compound	symmetry	case	functional	frequency of the lowest Γ-point optical mode (negative values denote imaginary frequencies) [cm⁻¹]
BeMgO4Zn2	I-42m	-	HSE06	173.0
Ba2InMg3	R-3m	-	PBEsol	78.59
CuIn3La4	Pmm2	under uniaxial strain of +1% in the [010] direction	r2SCAN	22.15
Si	Ia-3	under uniaxial strain of +3% in the [001] direction	modified Tersoff (force field)	113.9